TiH (#194) by r2SCAN → unit cell volume (Z = 2) 37.04 Å³
Zr4CN2 (#74) by r2SCAN → unit cell volume (28 atoms) 398.3 Å³
ScCoAl2 (#63) by r2SCAN → volume of the unit cell 251.2 Å³, number of formula units Z 4, volume per atom 15.70 Å³
ZrSi2 (#65) by MACE-MPA-0 (machine-learned potential) → unit cell volume 203.6 Å³, number of atoms in the cell 12
V2NbIr3 (P4/mmm) by vdW-DF-C09 → cell volume V (Z = 1) 85.20 Å³
ZrVC2 (R-3m) by PBE → unit cell volume (hexagonal axes) 131.3 Å³, number of atoms in the cell 12
beta-Er(BH4)3 by r2SCAN → unit cell volume 1284 Å³, number of formula units Z 8
Pt3Ag5 (#65) by EAM (force field) → unit cell volume (16 atoms) 250.3 Å³
AgOs3O9 (#191) by PBEsol → unit cell volume 169.8 Å³, number of formula units Z 1
PtZn3 (Pmm2) by BEEF-vdW → unit-cell volume 59.98 Å³, number of atoms in the cell 4, volume per atom 14.99 Å³
AgAlSSe (#9) by PET-OMat-S (machine-learned potential) → unit cell volume (Z = 4) 373.5 Å³
Hf2Te (#129) by r2SCAN+rVV10 → volume of the unit cell (Z = 2) 146.4 Å³, volume per atom 24.40 Å³
Mg2TeO5 (#63) by SevenNet-0 (machine-learned potential) → volume of the conventional unit cell 403.8 Å³, number of formula units Z 4
Ti3ZrS3Se5 (#8) by rev-vdW-DF2 → conventional cell volume 513.6 Å³, number of formula units Z 2
InBSb2 (P3m1) by SOGGA11 → cell volume (8 atoms) 193.5 Å³
WAlO4 (#65) by PET-OMAD-S (machine-learned potential) → cell volume V 119.2 Å³, number of formula units Z 2
CePr3N4 (Cmmm) by r2SCAN → cell volume (16 atoms) 276.2 Å³, volume per atom 17.26 Å³
L12 LiAu3 by PBEsol → volume of the unit cell 63.16 Å³, number of formula units Z 1
CsPaS3 (#221) by r2SCAN+rVV10 → cell volume V 146.1 Å³, number of formula units Z 1
HfSc2Cu3Al6 (#12) by PBEsol → volume of the conventional unit cell (Z = 2) 378.8 Å³
La2PdRh (Pm) by TM → volume of the conventional unit cell (Z = 1) 96.06 Å³, volume per atom 24.01 Å³
KBa14Bi6In6IO42 (R-3) by r2SCANh → unit cell volume (hexagonal axes) 3192 Å³, number of atoms in the cell 210
SrCo2O3 (#65) by rigid-ion Morse (force field) (remark: doubtful: it relaxed to a cell whose proportions differ from the given one's by over 8%) → volume of the unit cell 167.2 Å³, number of atoms in the cell 12, volume per atom 13.93 Å³
MoAl5 (P6322) by r2SCAN → unit-cell volume 181.6 Å³, number of atoms in the cell 12
Ti2TaNbRu2Al10 (I4/mmm) by GAM → unit cell volume 486.3 Å³, number of formula units Z 2
Ca6Ag2Hg (#71) by r2SCAN → unit-cell volume 1124 Å³, number of formula units Z 4
Na2CdSTe (#156) by SOGGA → unit-cell volume (Z = 1) 126.8 Å³
rocksalt BaTe (#225) by rSCAN → unit cell volume 354.3 Å³, number of formula units Z 4
Ca3Zr2TiO9 (#14) by r2SCAN → unit cell volume 739.2 Å³, number of formula units Z 4
Mo2N (#166) by HSE06 → volume of the unit cell (hexagonal axes, 9 atoms) 105.4 Å³, volume per atom 11.71 Å³
Ag3TeSe3Br (#160) by r2SCAN+rVV10 → unit cell volume (hexagonal axes, Z = 3) 668.2 Å³
In2Ga2AsSb3 (#156) by PET-OMat-S (machine-learned potential) → cell volume 254.1 Å³, number of formula units Z 1